DFT results

compound & symmetry & functional & remark & result \\
\hline
Mn13Co2 & C2/m, monoclinic & PBEsol & doubtful & volume of the conventional unit cell (Z = 2) 313.7 Å³ \\
ScZr2Ag3Al3 & Amm2 & PET-MAD-S 1.6 (machine-learned potential) & - & volume of the conventional unit cell 335.8 Å³; number of atoms in the cell 18; volume per atom 18.66 Å³ \\
Zr2CTe & P63/mmc, hexagonal & r2SCAN & - & volume of the conventional unit cell (Z = 2) 145.9 Å³; volume per atom 18.24 Å³ \\
NaV2S4 & P2/m, monoclinic & MACE-MPA-0 (machine-learned potential) & - & volume of the conventional unit cell 133.7 Å³; number of atoms in the cell 7 \\
Li17Mg5Pd7Ge7Te4 & R3m, rhombohedral & r²SCAN+rVV10 & - & volume of the conventional unit cell (hexagonal axes) 1974 Å³; number of atoms in the cell 120 \\
Mg4Sb2N & I4/mmm & TM & - & volume of the conventional unit cell (Z = 2) 265.6 Å³ \\
LiBeN & P21/c, monoclinic & r²SCAN+rVV10 & - & volume of the conventional unit cell 100.1 Å³; number of formula units Z 4 \\
La4SnAsTe2 & P2/m & PBEsol & - & volume of the conventional unit cell 256.9 Å³; number of atoms in the cell 8; volume per atom 32.11 Å³ \\
AlAsO3 & P21/c & r²SCAN+rVV10 & - & volume of the conventional unit cell 272.0 Å³; number of formula units Z 4 \\
HfW2S8 & P-3m1, trigonal & rev-vdW-DF2 & - & volume of the conventional unit cell 275.7 Å³; number of formula units Z 1; volume per atom 25.06 Å³ \\
Hf8NiCo3 & P4/mmm, tetragonal & PBEsol & - & volume of the conventional unit cell (12 atoms) 204.5 Å³ \\
Ca2ZnSn & P4/mmm, tetragonal & HSE12s & - & volume of the conventional unit cell (Z = 1) 109.2 Å³ \\
Co2VSi & Fm-3m & r2SCAN & - & volume of the conventional unit cell 178.6 Å³; number of atoms in the cell 16 \\
PrScSb & I4/mmm, tetragonal & PBEsol & doubtful & volume of the conventional unit cell 319.2 Å³; number of atoms in the cell 12 \\
GdScCl6 & C2, monoclinic & r²SCAN+rVV10 & - & volume of the conventional unit cell 450.7 Å³; number of formula units Z 2; volume per atom 28.17 Å³ \\
InBP2 & P-4m2, tetragonal & PBEsol & - & volume of the conventional unit cell 70.08 Å³; number of formula units Z 1; volume per atom 17.52 Å³ \\